{"compound": "Zn4MnS5", "space_group": "Cm", "method": "r²SCAN", "hole effective mass at 19° from the a axis [m0]": 0.66, "effective hole mass along a direction tilted 19° from the normal to the a–b plane [m0]": 1.4, "m*_h,b [m0]": 3.7}
{"compound": "C2H2Cl2Cu2N3", "space_group": "Pnna", "method": "r2SCAN+rVV10", "m*_h,b [m0]": 1.6, "hole eff. mass (c direction) [m0]": 8.1, "hole effective mass along a [m0]": 10}
{"compound": "BaSe2 (barium diselenide)", "space_group": "C2/m", "method": "r2SCAN+rVV10", "hole effective mass at 9 degrees from the crystallographic c direction [m0]": 0.13, "hole effective mass at 9° from the normal to the bc plane [m0]": 0.71, "m*_h,b [m0]": 1.3}
{"compound": "BaGeS3", "space_group": "P2_1/c", "method": "r2SCAN+rVV10", "effective hole mass along a direction tilted 2° from the normal to the a–b plane [m0]": 0.90, "m*_h,b [m0]": 2.8, "hole effective mass at 2° from the a axis [m0]": 4.4}
{"compound": "Na2BeTiS4", "space_group": "I-4", "method": "r²SCAN", "m_h* (ab plane) [m0]": 3.1, "hole eff. mass (c direction) [m0]": 4.0}
{"compound": "KPbInBr6", "space_group": "P-31c", "method": "r2SCAN+rVV10", "m_h* (ab plane) [m0]": 6.3, "hole eff. mass (c direction) [m0]": 8.4}
{"compound": "CaO2 (calcium peroxide)", "space_group": "C2/c", "method": "r²SCAN", "hole effective mass at 12° from the a axis [m0]": 0.85, "effective hole mass along a direction tilted 12° from the normal to the a–b plane [m0]": 2.0, "m*_h,b [m0]": 3.4}
{"compound": "MgCoCl4·8H2O", "space_group": "P-1", "method": "r2SCAN+U+rVV10", "m_h* (18° from b) [m0]": 16, "effective mass of holes at an angle of 12° to [10−1] [m0]": 37}
{"compound": "Na6OCl4", "space_group": "R-3c", "method": "r²SCAN", "hole eff. mass (c direction) [m0]": 0.93}
{"compound": "NbS2Br2", "space_group": "C2/m", "method": "r2SCAN+rVV10", "[101] hole mass [m0]": 1.4, "m*_h,b [m0]": 4.9, "effective mass of holes at an angle of 4° to [10−1] [m0]": 10}
{"compound": "Se2S", "space_group": "P1", "method": "r2SCAN+rVV10", "effective mass of holes at an angle of 10° to [11−1] [m0]": 1.4, "effective mass of holes at an angle of 21° to [1−1−1] [m0]": 1.4, "effective mass of holes at an angle of 19° to [101] [m0]": 1.9}
{"compound": "TlBa2NbO6", "space_group": "I4/m", "method": "r²SCAN", "m_h* (ab plane) [m0]": 0.97, "hole eff. mass (c direction) [m0]": 0.84}
{"compound": "KTlZn2Cl8", "space_group": "C2/m", "method": "r2SCAN+rVV10", "m*_h,b [m0]": 4.0, "hole effective mass at 2° from the normal to the bc plane [m0]": 9.9, "hole effective mass at 2 degrees from the crystallographic c direction [m0]": 16}
{"compound": "Na2SrNp2O7", "space_group": "I4/mmm", "method": "r²SCAN", "m_h* (ab plane) [m0]": 2.1}
{"compound": "Rb2TlCd2Br7", "space_group": "I4/mmm", "method": "r2SCAN+rVV10", "m_h* (ab plane) [m0]": 2.2, "hole eff. mass (c direction) [m0]": 15}
{"compound": "Sr2MgAs2", "space_group": "Cmc2_1", "method": "r2SCAN+rVV10", "hole effective mass along a [m0]": 0.63, "m*_h,b [m0]": 1.2, "hole eff. mass (c direction) [m0]": 1.5}